Calculated properties

crystal; space group; case; functional; remark; result
TlAl3(BO3)4; #155; -; r²SCAN; -; "principal EFG component Vzz at the Tl site -6.09 ×10²¹ V/m²; Tl-site field-gradient asymmetry parameter 0.00; principal EFG component Vzz at the Al site -0.31 ×10²¹ V/m²; Al-site field-gradient asymmetry parameter 0.53; magnitude of the Al quadrupole coupling constant 1.10 MHz; highest Al NQR frequency 0.315 MHz"
Li3Zn2Sn4; #194; -; r²SCAN; -; "absorption cross section per unit volume of a small sphere in water from 400 to 700 nm 8.8 μm²/μm³; absorption cross section per unit volume of a small sphere in water from 700 to 1350 nm 6.7 μm²/μm³"
Ca2TeO5; C2/c; electrons; r2SCAN + SOC; -; "Seebeck coefficient at 300 K and a carrier concentration of 1e+18 cm⁻³ -419 uV/K; Seebeck coefficient at 300 K and a carrier concentration of 1e+19 cm⁻³ -227 uV/K; Seebeck coefficient at 300 K and a carrier concentration of 1e+20 cm⁻³ -77 uV/K; Seebeck coefficient at 300 K and a carrier concentration of 1e+21 cm⁻³ -20 uV/K"
B; #58; -; r²SCAN; -; "electron polaron coupling constant α 0.147; polaronic binding energy of a conduction electron 7.7 meV; electron polaron effective mass 0.52 m_0; valence-band Fröhlich constant 0.156; hole polaron stabilization energy 8.1 meV; effective mass of the hole polaron 0.56 m_0"
Cu2ZnIn2S5; #8; -; r2SCAN with HSE06 band edges; -; "p-type limit of EF − EV 0.10 eV; n-type pinning energy below the conduction band minimum 0.18 eV"
Li2CaAg2Sb2; #166; -; PET-OMAD-S (machine-learned potential); without LO-TO splitting; top zone-centre optical mode 341 cm^-1
Ca3ZnIn2; Cmmm; -; r²SCAN; -; "C44 38.8 GPa; C55 39.6 GPa; C66 4.7 GPa"
Cs4Mg3H10; #64; Fe_Mg, 4a position, fractional coordinates 0, 0, 0, equilibrated with the crystal's decomposition phases; r2SCAN with HSE06 band edges; further charges may be stable; defect formation energy at mid-gap 0.44 eV
LaLu3Co4Si4; I4mm; -; r²SCAN; -; "density ρ 8.049 g/cm³; average distance from each atom to its closest neighbor 2.491 angstrom; lattice parameter a 5.436 angstrom; c-axis length 14.13 angstrom; mean La–neighbor distance (8 nearest neighbors) 3.051 angstrom; mean Lu–neighbor distance (8 nearest neighbors) 2.857 angstrom"
CuScO2 (11-20) (P63/mmc)/CuGaS2 (101) (I-42d) interface; -; -; r2SCAN+rVV10 with HSE06 band edges; -; "valence band step from CuGaS2 to CuScO2 -0.237 eV; conduction band step from CuGaS2 to CuScO2 1.23 eV"
Ac2PtN2; #139; -; r²SCAN; -; "⟨q_Bader⟩(Pt) -0.53 e; ⟨q_Bader⟩(Ac) 1.93 e; ⟨q_Bader⟩(N) -1.66 e"
Sc3Ni4Ge4; #71; -; Meep, on r2SCAN; -; "extinction ratio of the wire-grid polariser at a wavelength of 365 nm 25.8 dB; WGP transmittance at 365 nm 65 %"